Computed values

- cubic boron arsenide (space group F-43m, No. 216): DFT-LDA volume of the unit cell 105.9 Å³, number of formula units Z 4
- SnSi4Ge2C3 (space group Cm, No. 8): optB88-vdW volume of the unit cell (20 atoms) 313.6 Å³
- AgInC4P2N2 (space group Cmm2, No. 35): DFT (PBEsol) volume of the unit cell 595.2 Å³, number of formula units Z 2
- As (space group R-3m): rev-vdW-DF2 volume of the unit cell (hexagonal axes, 24 atoms) 664.6 Å³, volume per atom 27.69 Å³
- RbIF2 (space group C2/m, No. 12): DFT (r2SCAN) volume of the unit cell 230.4 Å³, number of formula units Z 2
- Zr2Rh12AlGa (space group I4/mmm): DFT (PBEsol) volume of the unit cell 456.8 Å³, number of formula units Z 2
- Sc4AuAg2Cd (space group R-3m): PET-OMat-S (machine-learned potential) volume of the unit cell (hexagonal axes, 24 atoms) 494.7 Å³
- CoNi5O6 (space group P-3m1): AM05 volume of the unit cell 104.9 Å³, number of formula units Z 1
- CdHgSSe (space group P3m1): WC volume of the unit cell 107.3 Å³, number of atoms in the cell 4
- Ce2InBr8 (space group C2/m, No. 12): r2SCAN+U volume of the unit cell (22 atoms) 755.0 Å³, volume per atom 34.32 Å³
- InSn (space group P6_3/mmc, No. 194): DFT (r2SCAN) volume of the unit cell 115.9 Å³, number of formula units Z 2, volume per atom 28.96 Å³
- La2Hf2O5Se2 (space group I4/mmm, No. 139): SevenNet-0 (machine-learned potential) volume of the unit cell 409.1 Å³, number of formula units Z 2